{"compound": "CoB (cobalt monoboride)", "space_group": "Pnma", "method": "revPBE+D3", "cell volume (Z = 4) [Å³]": 59.68}
{"compound": "InGaAsP", "space_group": "Pmm2", "method": "PBEsol", "cell volume (4 atoms) [Å³]": 95.84, "volume per atom [Å³]": 23.96}
{"compound": "ordered Si₀.₅Sn₀.₅", "space_group": "Imm2", "method": "PBEsol", "cell volume (12 atoms) [Å³]": 321.5, "volume per atom [Å³]": 26.79}
{"compound": "LiTl", "space_group": "Pm-3m", "method": "PET-OMAD-S (machine-learned potential)", "cell volume [Å³]": 39.86, "number of atoms in the cell": 2}
{"compound": "Al₂AuNb", "space_group": "P4/mmm", "method": "r²SCAN+SOC", "cell volume (Z = 1) [Å³]": 64.15}
{"compound": "Bi₂LaNiO₉Re", "space_group": "P2₁", "method": "r²SCAN+U", "cell volume (Z = 2) [Å³]": 382.8}
{"compound": "F₁₂Hg₃Rb₂Sn₂", "space_group": "C2/m", "method": "r²SCAN+rVV10", "cell volume [Å³]": 647.9, "number of formula units Z": 2, "volume per atom [Å³]": 17.05}
{"compound": "CoGdIn₅", "space_group": "P4/mmm", "method": "r2SCAN", "cell volume [Å³]": 155.3, "number of atoms in the cell": 7}
{"compound": "Cs3Ag2Cl3I2", "space_group": "I4/mmm", "method": "PBEsol", "cell volume [Å³]": 788.2, "number of formula units Z": 2}
{"compound": "Lu3AlO", "space_group": "Pm-3m", "method": "PBEsol", "cell volume [Å³]": 94.26, "number of formula units Z": 1}
{"compound": "InRbS₂", "space_group": "R-3m", "method": "PBEsol", "cell volume (hexagonal axes) [Å³]": 297.8, "number of atoms in the cell": 12}
{"compound": "Ni₂Pd₂Sc₃Ti", "space_group": "F222", "method": "PET-OMat-S (machine-learned potential)", "cell volume [Å³]": 531.1, "number of formula units Z": 4, "volume per atom [Å³]": 16.60}
{"compound": "ordered Sb₂Se₁.₅S₁.₅", "space_group": "P2/m", "method": "PBE+D3(BJ)", "cell volume (10 atoms) [Å³]": 249.3}
{"compound": "ScTe₂", "space_group": "Immm", "method": "r²SCAN+U+rVV10", "cell volume (Z = 4) [Å³]": 324.0}
{"compound": "PtS₂Se₂W", "space_group": "C2/m", "method": "LDA", "cell volume (Z = 2) [Å³]": 229.0, "volume per atom [Å³]": 19.08}
{"compound": "Ge3Sn", "space_group": "Fm-3m", "method": "LDA", "cell volume (16 atoms) [Å³]": 322.0}